[LDA] Co₃Ru in #123, in the unit cell of MnCo₃: DOS near EF (about ±0.2 eV) = 1.653 states/eV per atom, spin polarization ratio near the Fermi energy = -45.25 %, highest spin magnetic moment among all atomic sites = 1.563 μ_B
[r²SCAN] In₃Ti₂ in #83: incompressibility = 88 GPa
[r²SCAN] Ca3La2Ir3O14 in C2/m: calculated bandgap = 0.00 eV
[r2SCAN with HSE06 band edges] titanium pyroarsenate (TiAs₂O₇) in #15, titanium-site niobium (NbTi): donor ionization energy (+/0) = 0.78 eV, acceptor ionization energy (0/−) = 3.97 eV, (0/−) defect level below the bottom of the conduction band = 0.61 eV
[SG4] AgGaHg₂Te₄ in #121: lowest optical-branch frequency at the BZ center (negative for an imaginary mode) = 22.41 1/cm
[PET-OMat-S (machine-learned potential)] AgInSTe in #160: E_f = -0.25 eV/atom
[HSE06 with spin–orbit coupling] In0.625Ga0.375P/In0.125Ga0.875As on GaAs(001): CBM of In₀.₁₂₅Ga₀.₈₇₅As relative to In₀.₆₂₅Ga₀.₃₇₅P = -0.187 eV, VBM of In₀.₆₂₅Ga₀.₃₇₅P relative to In₀.₁₂₅Ga₀.₈₇₅As = -0.468 eV, calculated Eg(In₀.₆₂₅Ga₀.₃₇₅P) = 1.745 eV, calculated Eg(In₀.₁₂₅Ga₀.₈₇₅As) = 1.089 eV
[r²SCAN] B₂CoRuY in #119: shear modulus = 85.8 GPa, Young's modulus (Y) = 212 GPa, Poisson ratio (ν) = 0.24, density = 6.84 g/cm³, bulk modulus (K) = 129 GPa, universal anisotropy index A^U = 0.92
[r2SCAN+rVV10] Bi₅Sc₆Te in #12, (0 1 0) slab, terminated by Sc₂Bi₂ over Sc₂BiTe: WF = 4.03 eV
[r2SCAN with spin–orbit coupling] BiO₆ScU in #163: valence-band spin splitting = 0.00 meV, valence-band spin-splitting strength αv = 0.00 eV Å, spin-orbit-induced spin splitting in the conduction band = 0.00 meV, conduction-band spin-splitting coefficient α = 0.00 eV Å
[r2SCAN+U] Y2CrRuO7 in Imma: distance between the nearest ruthenium and oxygen atoms = 1.94 Å, distance between the nearest chromium and oxygen atoms = 1.98 Å, distance between the nearest yttrium and oxygen atoms = 2.17 Å
[HSE06] Hg₂Se₃Zn in #44: calculated bandgap = 0.51 eV
[r²SCAN] Ce₃Cu₂Ir₂Si₄ in #71: E_f = -0.87 eV/atom
[HSE06] C₂N₄Si in #224, biaxially strained by +2% in the (001) plane (remark: doubtful): directionally averaged hole effective mass (harmonic mean) = 0.848 m_0
[r2SCAN with spin–orbit coupling] SrYAgTe2S in Cmcm (remark: The undoped crystal's own electrons and holes change the coefficient by 10 μV/K or more up to 10¹⁸ per cm³ at 900 K, and the second set's often at heavier doping and lower temperature too. Those values hang on the gap, and on giving electrons and holes the same relaxation time. r2SCAN usually makes a gap too narrow. HSE06 gives these bands a gap of 1.39 eV): intrinsic S at T = 600 K (DOS scattering model) = -183 uV/K, intrinsic S at T = 900 K (DOS scattering model) = -183 uV/K
[HSE06] MgHfNiZn in F-43m: lowest optical-branch frequency at the BZ center (negative for an imaginary mode) = 107.0 1/cm
[HSE06] CdF₆Pt in #163: calculated direct gap Eg,dir = 4.438 eV
[HISS+SOC] Al₂ScSi in #139: lowest optical-branch frequency at the BZ center (negative for an imaginary mode) = 91.83 1/cm
[r2SCAN+U] Ni0.917Mg0.083Ta2O6 in P42/mnm, random alloy: heat of mixing = 0.0 meV atom⁻¹, solid-solution interaction parameter W = -0.001 eV per shared site, density = 8.36 g/cm³, volume expansion relative to Vegard's rule = 0.0 %
[r2SCAN+rVV10] ClCsTe₂U in #11: ΔE_hull = 76 meV atom⁻¹, cohesive energy = 4.11 eV/atom, density = 5.58 g/cm³
[r2SCAN+rVV10] AlInSrTe₄ in #125, for T = 300 K: 3rd-order/2nd-order force ratio in percent for thermal displacements with classical statistics = 19, four-phonon scattering as a percentage of all scattering of heat-carrying phonons = 8, wave-like tunneling share of κL in percent = 4
[r2SCAN+rVV10] C₂₄H₃₀Co₂N₄O₁₆ in #2: volume = 8.9 Å^3/atom
[OFR2] rock-salt tin telluride in #225: c33 = 139 GPa, c44 = 18.0 GPa, c66 = 18.0 GPa; vs experiment: C44 11.72 GPa (298 K)
[r2SCAN with spin–orbit coupling] NaHF2 in I4/mcm: valence-band spin splitting = 0.00 meV, valence-band spin-splitting strength αv = 0.00 eV Å, spin-orbit-induced spin splitting in the conduction band = 0.00 meV, conduction-band spin-splitting coefficient α = 0.00 eV Å